DFT results

With DFT (r2SCAN), we obtain for Zr3Rh4Si4 [Immm, no. 71] a total magnetic moment per formula unit of 0.00 μB.
Calculations on Zr2TcAu [P4/mmm, no. 123] with DFT (r2SCAN) yield a net magnetic moment of 0.00 μB per formula unit.
Calculations on 1T-CrTe2 [P-3m1] with rVV10 yield a magnetic moment per formula unit of 2.45 μB.
Calculations on Tl3TiTe5 [P63/mcm, no. 193] with r2SCAN+rVV10 (remark: the magnetic order is undecided) yield a net moment of 0.98 μB/formula unit.
Calculations on CdZn3Ni4Pd2Pt2O16 [C2, no. 5] with r2SCAN+U yield a net magnetic moment of 0.00 μB per formula unit.
Calculations on Re4Mn9Co [P63/mmc] with DFT-PBE (remark: another spin order may be lower) yield a magnetic moment of 25.8 μB/formula unit.
With DFT (r2SCAN), we obtain for MnPt4Ni5 [P4/m, no. 83] (remark: another spin order may be lower) a net magnetic moment of 9.57 μB/formula unit.
With r2SCAN+U, we obtain for Fe5O(PO4)3 [P-1, no. 2] a net magnetic moment of 0.00 μB per formula unit.
Calculations on BaHg2Tl7 [P4/mmm] with r2SCAN+rVV10 yield a total spin moment per formula unit of 0.00 μB.
With DFT (r2SCAN), we obtain for BaIn4Se7 [Pc] a magnetic moment per formula unit of 0.00 μB.
With DFT (r2SCAN), we obtain for Sr2BeO3 [C2/c, no. 15] a net magnetic moment of 0.00 μB per formula unit.
Calculations on Fe5IrCo8 [Amm2, no. 38] with DFT (r2SCAN) (remark: another spin order may be lower) yield a magnetic moment of 29.24 μB/formula unit.
Calculations on rutile-type ZrO2 with r2SCAN+rVV10 yield a net moment per formula unit of 0.00 μB.
With r2SCAN+rVV10, we obtain for SnF2 [Pbcn, no. 60] a magnetic moment per formula unit of 0.00 μB.
Calculations on Pt2NiAg [R-3m] with BEEF-vdW (remark: other calculations of this phase find no net moment) yield a total magnetic moment of 1.12 μB/formula unit.
Calculations on beta-MnO2 [P42/mnm] with DFT-PBEsol yield a total spin moment of 0.00 μB per formula unit.
With hybrid DFT (HSE06), we obtain for Na2S [Pnma, no. 62] a net magnetic moment of 0.00 μB/formula unit.
With r2SCAN+D4, we obtain for HgSe [P42/mnm] a magnetic moment of 0.00 μB/formula unit.
With DFT (r2SCAN), we obtain for NbB [Fm-3m, no. 225] a magnetic moment of 0.00 μB/formula unit.
Calculations on LiOs2Ir2 [P63/mmc, no. 194] with DFT (r2SCAN) yield a total spin moment of 0.00 μB per formula unit.
With r2SCAN+rVV10, we obtain for Y2Ni2Se [R-3m, no. 166] (remark: other calculations of this phase find no net moment) a total spin moment of 0.57 μB per formula unit.
Calculations on SrAgAs [P63/mmc] with DFT-PBEsol yield a total magnetic moment of 0.00 μB/formula unit.
With DFT (r2SCAN), we obtain for Gd2MgPd2 [P4/mbm, no. 127] a net magnetic moment of 0.00 μB per formula unit.
With r2SCAN+rVV10, we obtain for Li4In6Se11 [C2, no. 5] a magnetic moment of 0.00 μB per formula unit.
With hybrid DFT (HSE06), we obtain for ZrVSi [P-62m, no. 189] (remark: another spin order may be lower) a magnetic moment per formula unit of 1.98 μB.
Calculations on Na2NbH6 [I4/mmm, no. 139] with DFT (r2SCAN) yield a total spin moment of 0.00 μB/formula unit.
With DFT-PBEsol, we obtain for Mg2Cu3O5 [I-4m2, no. 119] (remark: another spin order may be lower) a magnetic moment of 1.06 μB per formula unit.
Calculations on AlNiPt2 [P4/mmm, no. 123] with HSEsol yield a net magnetic moment of 1.12 μB per formula unit.
Calculations on Ca5Zn2 [C2/c, no. 15] with DFT (r2SCAN) yield a net magnetic moment of 0.11 μB per formula unit.
With DFT (r2SCAN), we obtain for Fe2Pt3Al [Cmmm, no. 65] a total spin moment of 7.16 μB/formula unit.
Calculations on PbSnI4 [P3m1, no. 156] with rev-vdW-DF2 yield a magnetic moment per formula unit of 0.00 μB.
With r2SCAN+rVV10, we obtain for Ga2RuO6 [P42/mnm] (remark: the magnetic order is undecided) a net magnetisation per formula unit of 1.93 μ_B.